Computed values

Task: estimate the r2SCAN+D3(BJ) result for fluorotribromomethane (space group No. 62) (under 6 GPa pressure).
Answer: hole effective mass (harmonic mean over directions) 1.550 m₀

Task: estimate the r2SCAN+D3(BJ) result for C16H22Se8 (space group P-1).
Answer: hole effective mass (harmonic mean over directions) 2.966 m₀, VRH shear modulus G 2.91 GPa, Hill-averaged Young's modulus 7.80 GPa and Poisson's ratio (Hill) 0.342

Task: estimate the DFT (PBEsol) result for LiNbO3-type magnesium titanium trioxide (-1% (0001) biaxial strain).
Answer: hole effective mass (harmonic mean over directions) 1.766 m₀, energy relative to the unstrained structure 2.415 meV per atom and average in-plane stress (σxx + σyy)/2 (tensile > 0) -3.849 GPa

Q: What does DFT (r2SCAN) give for Ba2SrCl6 (space group P-62m) (on the lattice of Ba2SrBr6)?
A: The hole effective mass (harmonic mean over directions) is 1.643 m₀, the elastic constant C11 is 15.65 GPa, the elastic constant C12 is 27.80 GPa, the elastic constant C13 is 9.38 GPa and the elastic constant C33 is 29.42 GPa.

Task: estimate the EV93 result for RaAuTeF (space group P4/nmm).
Answer: hole effective mass (harmonic mean over directions) 0.454 m₀

Task: estimate the DFT (r2SCAN) result for ThCdNa2Te4 (space group No. 10) (remark: doubtful).
Answer: hole effective mass (harmonic mean over directions) 0.680 m₀

Q: What does DFT (r2SCAN) give for PbSn2Ca3Se6 (space group No. 12) (remark: doubtful: the gap is so narrow that the bands may be inverted)?
A: The hole effective mass (harmonic mean over directions) is 0.051 m₀.

Q: What does rSCAN give for AgGaO2 (space group Pna21) (+1% biaxial strain in the (100) plane) (remark: doubtful)?
A: The hole effective mass (harmonic mean over directions) is 4.974 m₀.

Task: estimate the TASK result for Cd2Zn2SSeTe2 (space group No. 42).
Answer: hole effective mass (harmonic mean over directions) 0.328 m₀